Computed values

Pb4CoCuAg2N2 (space group I4/mmm) was studied in HISS, where its conventional cell volume equals 408.9 Å³ and its number of atoms in the cell equals 20.
Within PBE, CaMgTi<sub>2</sub>P<sub>4</sub> (space group P4/mmm, no. 123) is found to have a conventional cell volume of 144.1 Å³, a number of atoms in the cell of 8 and a volume per atom of 18.02 Å³.
CaMgYWO<sub>6</sub> (space group Cm, no. 8) was studied in r2SCAN+D3(BJ), where its conventional cell volume equals 247.5 Å³, its number of atoms in the cell equals 20 and its volume per atom equals 12.38 Å³.
Within PBEsol, MgPtZn (space group Amm2, no. 38) is found to have a conventional cell volume (12 atoms) of 179.9 Å³ and a volume per atom of 15.00 Å³.
SrPbP (space group P4/nmm, no. 129) was studied in PET-MAD-S 1.6 (machine-learned potential), where its conventional cell volume equals 181.4 Å³ and its number of atoms in the cell equals 6.
Within PBE+U, Eu10Ru6Ga3Al (space group R3) is found to have a conventional cell volume (hexagonal axes) of 1524 Å³ and a number of formula units Z of 3.
Within r2SCAN, RbLi4Br5 (space group No. 5) is found to have a conventional cell volume of 576.0 Å³ and a number of formula units Z of 2.
Within r2SCAN, HfZrRh<sub>2</sub>Bi<sub>2</sub> (space group Pm, no. 6) is found to have a conventional cell volume of 522.5 Å³ and a number of atoms in the cell of 24.
Within r2SCAN, Zr<sub>2</sub>PtCo<sub>3</sub>Si<sub>4</sub> (space group P-4m2, no. 115) is found to have a conventional cell volume of 139.0 Å³ and a number of atoms in the cell of 10.
AgPb (space group P4/mmm) was studied in PET-OMAD-S (machine-learned potential), where its conventional cell volume equals 45.48 Å³ and its number of atoms in the cell equals 2.
Within HSE06, MgRh<sub>2</sub>Zn (space group Fm-3m, no. 225) is found to have a conventional cell volume of 223.6 Å³, a number of formula units Z of 4 and a volume per atom of 13.98 Å³.
InGaSSe (space group Pm, no. 6) was studied in rVV10, where its conventional cell volume (8 atoms) equals 211.7 Å³ and its volume per atom equals 26.46 Å³.
CoCl<sub>2</sub>·2H<sub>2</sub>O (space group C2/m, no. 12) was studied in r2SCAN+rVV10, where its conventional cell volume (18 atoms) equals 209.7 Å³.
Within PBE, ZnSiPAs (space group R3m, no. 160) is found to have a conventional cell volume (hexagonal axes) of 252.1 Å³ and a number of formula units Z of 3.
TiSiTe<sub>3</sub> (space group P-1, no. 2) was studied in r2SCAN, where its conventional cell volume (Z = 2) equals 299.9 Å³.
Within rev-vdW-DF2, Tl<sub>2</sub>PbTe<sub>2</sub> (space group R-3m, no. 166) is found to have a conventional cell volume (hexagonal axes) of 537.8 Å³, a number of formula units Z of 3 and a volume per atom of 35.85 Å³.
BiSbO<sub>2</sub>Se (space group I4mm, no. 107) was studied in r2SCAN+rVV10, where its conventional cell volume equals 180.8 Å³ and its number of atoms in the cell equals 10.
Within MACE-MPA-0 (machine-learned potential), ZnCrTe2 (space group Pmmm) (remark: not the ground state) is found to have a conventional cell volume of 95.66 Å³ and a number of formula units Z of 1.
VTaO<sub>5</sub> (space group C2/c, no. 15) was studied in r2SCAN, where its conventional cell volume (28 atoms) equals 400.9 Å³.
Within r2SCAN+rVV10, RbMnAlTe<sub>3</sub> (space group Cmcm, no. 63) is found to have a conventional cell volume (Z = 4) of 779.8 Å³.
Within r2SCAN+rVV10, scandium thiophosphate (space group P-1, no. 2) is found to have a conventional cell volume of 276.2 Å³ and a number of atoms in the cell of 12.
Within r2SCAN+rVV10, CsWS<sub>3</sub> (space group C2/m, no. 12) is found to have a conventional cell volume of 575.8 Å³, a number of atoms in the cell of 20 and a volume per atom of 28.79 Å³.
Within r2SCAN, BaTl<sub>2</sub>Se<sub>2</sub>O<sub>8</sub> (space group R-3m, no. 166) is found to have a conventional cell volume (hexagonal axes, Z = 3) of 664.2 Å³.
Within MACE-MPA-0 (machine-learned potential), HfNbVTiO<sub>8</sub> (space group Pmmm, no. 47) is found to have a conventional cell volume (Z = 1) of 140.3 Å³ and a volume per atom of 11.69 Å³.
Nb<sub>3</sub>Se<sub>5</sub>Cl<sub>7</sub> (space group P2<sub>1</sub>/m, no. 11) was studied in HSE06 (remark: it relaxed far from the starting structure), where its conventional cell volume equals 928.8 Å³, its number of formula units Z equals 2 and its volume per atom equals 30.96 Å³.
rocksalt cerium nitride was studied in HSE06, where its conventional cell volume (Z = 4) equals 139.2 Å³.
SiBO<sub>3</sub> (space group R3, no. 146) was studied in r2SCAN, where its conventional cell volume (hexagonal axes) equals 395.1 Å³, its number of atoms in the cell equals 30 and its volume per atom equals 13.17 Å³.
CH2Br2 (space group C2/c) was studied in SevenNet-0+D3(BJ) (machine-learned potential), where its conventional cell volume equals 725.9 Å³ and its number of formula units Z equals 8.
Within r2SCAN, Sn<sub>3</sub>GeSe<sub>8</sub> (space group C2, no. 5) is found to have a conventional cell volume (24 atoms) of 756.5 Å³.
Within MACE-MPA-0 (machine-learned potential), SrHfO<sub>2</sub> (space group R3m, no. 160) is found to have a conventional cell volume (hexagonal axes, 12 atoms) of 215.4 Å³.
Within PBE+D3(BJ), CdSnZn<sub>2</sub>O<sub>4</sub> (space group Imm2, no. 44) is found to have a conventional cell volume (Z = 2) of 252.1 Å³.
Within SevenNet-l3i5 (machine-learned potential), In<sub>6</sub>AlGa<sub>3</sub>P<sub>10</sub> (space group Pm, no. 6) is found to have a conventional cell volume (20 atoms) of 483.1 Å³.